{"formula": "SnMo2S5Se", "sg": "Cm", "xc": "rVV10", "conventional cell volume [Å³]": 383.3, "number of atoms in the cell": 18}
{"formula": "CaPt3P2F2", "sg": "C2/m", "xc": "r2SCAN", "cell volume (32 atoms) [Å³]": 551.7, "volume per atom [Å³]": 17.24}
{"formula": "Ba4PtP", "sg": "C2/c", "xc": "PET-OMAD-S (machine-learned potential)", "volume of the conventional unit cell [Å³]": 1053, "number of formula units Z": 4}
{"formula": "ScMnGe", "sg": "Pnma", "xc": "r2SCAN", "remark": "not the ground state", "volume of the unit cell [Å³]": 211.4, "number of atoms in the cell": 12, "volume per atom [Å³]": 17.61}
{"formula": "Zr3Nb6Ge2C7", "sg": "R-3m", "xc": "r2SCAN", "unit cell volume (hexagonal axes, 54 atoms) [Å³]": 713.9}
{"formula": "ordered Si0.5Ge0.5", "sg": "R-3m", "xc": "PBE", "unit-cell volume (hexagonal axes) [Å³]": 265.5, "number of atoms in the cell": 12}
{"formula": "Cs2K2OCl2", "sg": "I4/mmm", "xc": "SCAN", "cell volume V (Z = 2) [Å³]": 459.3, "volume per atom [Å³]": 32.80}
{"formula": "zinc-blende ZnS", "sg": "F-43m", "xc": "r2SCAN", "unit cell volume [Å³]": 156.4, "number of atoms in the cell": 8}
{"formula": "TiTaO4", "sg": "Cmmm", "xc": "MACE-MPA-0 (machine-learned potential)", "conventional cell volume (12 atoms) [Å³]": 137.1, "volume per atom [Å³]": 11.42}
{"formula": "BiScO4", "sg": "P2/c", "xc": "r2SCAN", "conventional cell volume [Å³]": 151.6, "number of atoms in the cell": 12}
{"formula": "YSc2N3", "sg": "P-3m1", "xc": "PET-OMat-S+D3(BJ) (machine-learned potential)", "unit cell volume [Å³]": 73.52, "number of formula units Z": 1}
{"formula": "BaSrHf2O6", "sg": "P4/mmm", "xc": "PBE", "unit cell volume (10 atoms) [Å³]": 146.1, "volume per atom [Å³]": 14.61}
{"formula": "FeUO4", "sg": "Pbcn", "xc": "r2SCAN", "cell volume V (24 atoms) [Å³]": 299.5}
{"formula": "YCoAl2", "sg": "Cmcm", "xc": "r2SCAN+rVV10", "cell volume V (16 atoms) [Å³]": 280.2}
{"formula": "CaHfN2", "sg": "R-3m", "xc": "r2SCAN", "unit-cell volume (hexagonal axes, Z = 3) [Å³]": 155.9}
{"formula": "AuPdSb", "sg": "P213", "xc": "PET-OMat-S (machine-learned potential)", "unit cell volume [Å³]": 257.0, "number of formula units Z": 4, "volume per atom [Å³]": 21.41}